Task: estimate the DFT-PBEsol result for SrO (P63/mmc).
Answer: entropy at 298.15 K 53.92 J/(mol K)
In experiments on SrO (Fm-3m), the standard entropy is 54.9 J/(mol K) (298 K).

Q: What does PBEsol+DMFT give for MoTi₂SeTe₅ (Cm, monoclinic)?
A: The linear specific heat coefficient γ is 25.389 mJ/(mol K²).

Q: What does DFT-r2SCAN give for BaAg2Sn2 (I4/mmm)?
A: The constant-volume heat capacity at 50 K is 73.5 J/(mol K), the constant-volume heat capacity at 100 K is 106.5 J/(mol K), the constant-volume heat capacity at 200 K is 119.5 J/(mol K), the constant-volume heat capacity at 298 K is 122.5 J/(mol K), the constant-volume heat capacity at 600 K is 124.0 J/(mol K) and the constant-volume heat capacity at 1000 K is 124.5 J/(mol K).

Task: estimate the DFT-r2SCAN result for PdRuTa₂ (P4/mmm, tetragonal).
Answer: E_above_hull 130 meV per atom, cohesive energy of the solid 6.86 eV per atom, DOS at E_F 0.70 per eV per atom, band-structure Sommerfeld coefficient γ_band 6.60 mJ/(mol K²), volumetric mass density 14.77 g/cm³ and heat of formation with spin-orbit effects included -0.283 eV per atom

Task: estimate the DFT-r2SCAN result for Co₉Nb₂La (R3̄m, rhombohedral).
Answer: E_above_hull 91 meV per atom, cohesive energy of the solid 4.91 eV per atom, DOS at E_F 1.25 per eV per atom, band-structure Sommerfeld coefficient γ_band 35.4 mJ/(mol K²) and volumetric mass density 8.68 g/cm³

Task: estimate the PBEsol+DMFT result for Hf2CrAg (P4/mmm).
Answer: linear specific heat coefficient γ 9.848 mJ/(mol K²)

Task: estimate the DFT-r2SCAN result for Sc2MgCoC (P4/mmm).
Answer: E_above_hull 127 meV per atom, cohesive energy of the solid 4.69 eV per atom, DOS at E_F 0.41 per eV per atom, band-structure Sommerfeld coefficient γ_band 4.85 mJ/(mol K²) and volumetric mass density 3.86 g/cm³

Q: What does PBEsol+DMFT give for Fe₄Sr₂GeP₃ (Amm2, orthorhombic)?
A: The linear specific heat coefficient γ is 17.60 mJ/(mol K²).

Q: What does DFT-r2SCAN give for SrIrSi2 (Cmcm)?
A: The E_above_hull is 29 meV per atom, the cohesive energy of the solid is 5.30 eV per atom, the DOS at E_F is 0.41 per eV per atom, the band-structure Sommerfeld coefficient γ_band is 3.84 mJ/(mol K²), the volumetric mass density is 7.10 g/cm³ and the heat of formation with spin-orbit effects included is -0.731 eV per atom.

Q: What does DFT-r2SCAN give for IrLaSb (P6̄2m, hexagonal)?
A: The E_above_hull is 108 meV per atom, the cohesive energy of the solid is 5.46 eV per atom, the DOS at E_F is 0.69 per eV per atom, the band-structure Sommerfeld coefficient γ_band is 4.86 mJ/(mol K²), the volumetric mass density is 10.81 g/cm³ and the heat of formation with spin-orbit effects included is -0.906 eV per atom.

Q: What does DFT-r2SCAN give for Co4Ga3Ge (R3)?
A: The E_above_hull is 50 meV per atom, the cohesive energy of the solid is 4.03 eV per atom, the DOS at E_F is 0.77 per eV per atom, the band-structure Sommerfeld coefficient γ_band is 14.48 mJ/(mol K²) and the volumetric mass density is 8.82 g/cm³.

Task: estimate the DFT-r2SCAN result for SnMnAgS₄ (Imma, orthorhombic).
Answer: constant-volume heat capacity at 50 K 45.5 J/(mol K), constant-volume heat capacity at 100 K 96.6 J/(mol K), constant-volume heat capacity at 200 K 144.9 J/(mol K), constant-volume heat capacity at 298 K 159.6 J/(mol K), constant-volume heat capacity at 600 K 170.8 J/(mol K) and constant-volume heat capacity at 1000 K 172.9 J/(mol K)

Task: estimate the DFT-r2SCAN result for CaIrAuGa2 (P4/nmm).
Answer: E_above_hull 44 meV per atom, cohesive energy of the solid 4.29 eV per atom, DOS at E_F 0.44 per eV per atom, band-structure Sommerfeld coefficient γ_band 5.25 mJ/(mol K²), volumetric mass density 9.79 g/cm³ and heat of formation with spin-orbit effects included -0.619 eV per atom

Task: estimate the DFT-r2SCAN result for ScLuSi₂O₇ (C2, monoclinic).
Answer: mean coefficient of linear thermal expansion at T = 300 K 1.932 ppm/°C, Grüneisen γ(300 K) 0.398, constant-pressure heat capacity (Cp) at 300 K 184.5 J/(mol K) and entropy at 298.15 K 174.1 J/(mol K)

Task: estimate the r2SCAN, quasi-harmonic to first order, at constant pressure, with the electrons' part, if any result for V₂OF₅ (P1, triclinic).
Answer: C_P (r²SCAN, T = 300 K) 160.8 J/(mol K)

Q: What does r2SCAN+rVV10 give for CrSbSe₄ (C2/m, monoclinic)?
A: The vib. entropy (50 K) is 23.4 J/(mol K), the vib. entropy (100 K) is 74.4 J/(mol K), the vib. entropy (200 K) is 156.6 J/(mol K), the vib. entropy (298 K) is 211.8 J/(mol K), the vib. entropy (600 K) is 313.2 J/(mol K) and the vib. entropy (1000 K) is 389.4 J/(mol K).

Task: estimate the DFT-r2SCAN result for Yb2W2C3 (C2/m).
Answer: E_above_hull 0.0 meV per atom, cohesive energy of the solid 6.39 eV per atom, DOS at E_F 1.03 per eV per atom, band-structure Sommerfeld coefficient γ_band 17.01 mJ/(mol K²), volumetric mass density 12.14 g/cm³ and heat of formation with spin-orbit effects included -0.287 eV per atom

Q: What does DFT-r2SCAN give for Ag₅Ca₃ (P6̄2m, hexagonal)?
A: The E_above_hull is 27 meV per atom, the cohesive energy of the solid is 2.83 eV per atom, the DOS at E_F is 0.34 per eV per atom, the band-structure Sommerfeld coefficient γ_band is 6.48 mJ/(mol K²) and the volumetric mass density is 5.73 g/cm³.

Q: What does DFT-r2SCAN give for Al₃PAsSb (P3m1, trigonal)?
A: The lowest optical-branch frequency at the BZ center (negative for an imaginary mode) is 59.04 cm^-1, the mean coefficient of linear thermal expansion at T = 300 K is 4.144 ppm/°C, the CTE perpendicular to c at 300 K is 4.401 ppm/°C, the linear thermal expansion coefficient parallel to the c axis at 300 K is 3.631 ppm/°C, the Grüneisen γ(300 K) is 0.586 and the constant-pressure heat capacity (Cp) at 300 K is 131.34 J/(mol K).

Task: estimate the PET-OMAD-S (machine-learned potential) result for CsCl-type PdCa (Pm3̄m, cubic).
Answer: mean coefficient of linear thermal expansion at T = 300 K 18.97 ppm/°C, Grüneisen γ(300 K) 1.770, constant-pressure heat capacity (Cp) at 300 K 49.62 J/(mol K) and entropy at 298.15 K 84.08 J/(mol K)

Q: What does DFT-r2SCAN give for Mo₃Cu₂Se₄ (P1̄, triclinic)?
A: The E_above_hull is 36 meV per atom, the cohesive energy of the solid is 4.33 eV per atom, the DOS at E_F is 0.41 per eV per atom, the band-structure Sommerfeld coefficient γ_band is 8.64 mJ/(mol K²) and the volumetric mass density is 6.87 g/cm³.

Task: estimate the r2SCAN+rVV10 result for PdSiSeS₂ (C2/m, monoclinic).
Answer: constant-volume heat capacity at 50 K 27.0 J/(mol K), constant-volume heat capacity at 100 K 59.0 J/(mol K), constant-volume heat capacity at 200 K 94.0 J/(mol K), constant-volume heat capacity at 298 K 108.0 J/(mol K), constant-volume heat capacity at 600 K 120.0 J/(mol K) and constant-volume heat capacity at 1000 K 123.0 J/(mol K)

Task: estimate the DFT-r2SCAN result for Al₆Mn₂Hf₃ (Pmmn, orthorhombic).
Answer: E_above_hull 60 meV per atom, cohesive energy of the solid 4.69 eV per atom, DOS at E_F 0.42 per eV per atom, band-structure Sommerfeld coefficient γ_band 11.0 mJ/(mol K²), volumetric mass density 7.29 g/cm³ and heat of formation with spin-orbit effects included -0.407 eV per atom

Task: estimate the DFT-r2SCAN result for BaB₁₂H₁₂ (P31c, trigonal).
Answer: vib. entropy (50 K) 22 J/(mol K), vib. entropy (100 K) 57 J/(mol K), vib. entropy (200 K) 118 J/(mol K), vib. entropy (298 K) 185 J/(mol K), vib. entropy (600 K) 408 J/(mol K) and vib. entropy (1000 K) 645 J/(mol K)

Q: What does DFT-r2SCAN give for Sn₂Al₂Sr (P3̄m1, trigonal)?
A: The E_above_hull is 45 meV per atom, the cohesive energy of the solid is 3.42 eV per atom, the DOS at E_F is 0.13 per eV per atom, the band-structure Sommerfeld coefficient γ_band is 1.55 mJ/(mol K²), the volumetric mass density is 4.48 g/cm³ and the heat of formation with spin-orbit effects included is -0.319 eV per atom.

Q: What does DFT-r2SCAN give for Sc₅BTe₄ (I4/m, tetragonal)?
A: The E_above_hull is 54 meV per atom, the cohesive energy of the solid is 4.70 eV per atom, the DOS at E_F is 0.34 per eV per atom, the band-structure Sommerfeld coefficient γ_band is 8.0 mJ/(mol K²), the volumetric mass density is 5.20 g/cm³ and the heat of formation with spin-orbit effects included is -1.156 eV per atom.

Q: What does DFT-r2SCAN give for PtGe₁₃Si₁₇P (P1, triclinic)?
A: The E_above_hull is 66 meV per atom, the cohesive energy of the solid is 4.34 eV per atom, the DOS at E_F is 0.15 per eV per atom, the band-structure Sommerfeld coefficient γ_band is 11.2 mJ/(mol K²), the volumetric mass density is 4.07 g/cm³ and the heat of formation with spin-orbit effects included is 0.002 eV per atom.

Task: estimate the DFT-r2SCAN result for SnGaIn₂Ca (Cmcm, orthorhombic).
Answer: E_above_hull 106 meV per atom, cohesive energy of the solid 2.86 eV per atom, DOS at E_F 0.40 per eV per atom, band-structure Sommerfeld coefficient γ_band 4.75 mJ/(mol K²), volumetric mass density 6.14 g/cm³ and heat of formation with spin-orbit effects included -0.269 eV per atom

Q: What does r2SCAN, harmonic, at constant volume give for TiNi11Be8 (P4/mmm)?
A: The C_V(298 K) from r2SCAN harmonic phonons is 398 J/(mol K).

Q: What does DFT-r2SCAN give for BaO₄ (P2₁/c, monoclinic)?
A: The constant-volume heat capacity at 50 K is 37.5 J/(mol K), the constant-volume heat capacity at 100 K is 73.5 J/(mol K), the constant-volume heat capacity at 200 K is 97.0 J/(mol K), the constant-volume heat capacity at 298 K is 104.5 J/(mol K), the constant-volume heat capacity at 600 K is 115.5 J/(mol K) and the constant-volume heat capacity at 1000 K is 120.5 J/(mol K).

Task: estimate the DFT-r2SCAN result for Sc3Hf2Cu3 (Immm).
Answer: E_above_hull 50 meV per atom, cohesive energy of the solid 4.71 eV per atom, DOS at E_F 0.91 per eV per atom, band-structure Sommerfeld coefficient γ_band 17.04 mJ/(mol K²), volumetric mass density 7.68 g/cm³ and heat of formation with spin-orbit effects included -0.154 eV per atom

Q: What does PBEsol+DMFT give for AlAgPtRh (F4̄3m, cubic)?
A: The linear specific heat coefficient γ is 5.496 mJ/(mol K²).